NiZn intermetallic by r2SCAN meta-GGA -> ΔV/V on formation from the elements -7.31 %, formation enthalpy -49.0 kJ/mol, energy above the convex hull of competing phases -30 kJ/mol, modulus of elasticity in tension 187 GPa, incompressibility 170 GPa, polycrystalline shear modulus 71 GPa
Cu9Al4 with Pt on 11 of 36 Cu sites and Zn on 6 of 16 Al sites by r2SCAN meta-GGA (remark: it fails the test of stability) -> ΔV/V on formation from the elements -1.77 %, formation enthalpy -0.409 eV/atom, energy above the convex hull of competing phases 0.063 eV/atom
Cu3Sn with Au on 6 of 30 Cu sites and In on 2 of 10 Sn sites by r2SCAN meta-GGA -> ΔV/V on formation from the elements -7.96 %, formation enthalpy -0.0218 eV/atom, energy above the convex hull of competing phases 0.059 eV/atom
Cu$_{6}$Sn$_{5}$-based alloy with site fractions of 2/12 Ag on the Cu sublattice and 4/10 Zn on the Sn sublattice by r2SCAN meta-GGA (remark: it fails the test of stability) -> ΔV/V on formation from the elements -0.88 %, formation enthalpy 0.0017 eV/atom, energy above the convex hull of competing phases 0.0692 eV/atom